Simulation summary

At the Tersoff (force field) level, SiGe (space group C2/m) shows a cell volume V of 510.6 Å³, a number of formula units Z of 12 and a volume per atom of 21.27 Å³.
At the PBEsol level, PbTe2O5 (space group P2_1/c) shows a cell volume V of 560.8 Å³, a number of atoms in the cell of 32 and a volume per atom of 17.53 Å³.
According to LDA, Pd7Sn (space group Fm-3m) has a cell volume V of 470.3 Å³, a number of formula units Z of 4 and a volume per atom of 14.70 Å³.
At the PBEsol level, TiPt3Ag2 (space group Cmmm) shows a cell volume V (Z = 2) of 184.2 Å³.
According to PET-OMat-S (machine-learned potential), Ge2SbPO (space group Cm) has a cell volume V (40 atoms) of 946.2 Å³.
At the r2SCAN level, ScCu2Si2 (space group I4/mmm) shows a cell volume V of 144.9 Å³ and a number of formula units Z of 2.
According to r²SCAN+U, KCoFe3O7 (space group P3) has a cell volume V of 156.2 Å³ and a number of formula units Z of 1.
At the r²SCAN+rVV10 level, Pb2CdO2Br2 (space group Cmc2_1) shows a cell volume V (28 atoms) of 672.3 Å³ and a volume per atom of 24.01 Å³.
At the r2SCAN level, Re (space group R-3c) shows a cell volume V (hexagonal axes, 24 atoms) of 362.2 Å³.
At the SevenNet-l3i5 (machine-learned potential) level, Cs2RbInF6 (space group Fm-3m) shows a cell volume V (Z = 4) of 895.6 Å³.
According to r2SCAN, HfTi2CN2 (space group Immm) has a cell volume V of 126.0 Å³ and a number of atoms in the cell of 12.
According to r²SCAN+rVV10, K2ReCl6 (space group P4/mnc) has a cell volume V (Z = 2) of 461.2 Å³.
At the r²SCAN+U level, Cr2SnV3(PO4)6 (space group P1) shows a cell volume V (36 atoms) of 439.6 Å³.
According to r2SCAN, W2TiHf2N5 (space group Imm2) has a cell volume V of 212.8 Å³ and a number of formula units Z of 2.
At the r²SCAN+rVV10 level, Cs2CaSiTe4 (space group I-42m) shows a cell volume V of 629.1 Å³, a number of formula units Z of 2 and a volume per atom of 39.32 Å³.
At the PBEsol level, LiSr2RuO6 (space group I4/m) (remark: doubtful) shows a cell volume V (20 atoms) of 233.5 Å³ and a volume per atom of 11.67 Å³.
At the r2SCAN level, NaHgBF4 (space group C2/m) shows a cell volume V of 438.2 Å³ and a number of formula units Z of 4.
At the rVV10 level, C4H10N4O2 (space group P21/c) shows a cell volume V of 319.5 Å³ and a number of atoms in the cell of 40.
At the PET-OMAD-S (machine-learned potential) level, Rb2KOCl (space group Cmcm) shows a cell volume V (Z = 4) of 569.7 Å³.
At the r2SCAN level, Ba2Cu2AmNbO8 (space group P4/mmm) shows a cell volume V of 186.9 Å³, a number of atoms in the cell of 14 and a volume per atom of 13.35 Å³.
According to PBEsol, Ni4Sn (space group R-3m) has a cell volume V (hexagonal axes) of 195.0 Å³ and a number of atoms in the cell of 15.
According to r2SCAN, Sc5MgIn4 (space group Pmmm) has a cell volume V of 224.6 Å³ and a number of atoms in the cell of 10.
At the MACE-MPA-0 (machine-learned potential) level, YSi2TaO8 (space group I-4m2) shows a cell volume V of 274.1 Å³ and a number of formula units Z of 2.
According to r2SCAN, Ag2CdSnSeS3 (space group Pm) has a cell volume V (Z = 1) of 205.5 Å³ and a volume per atom of 25.69 Å³.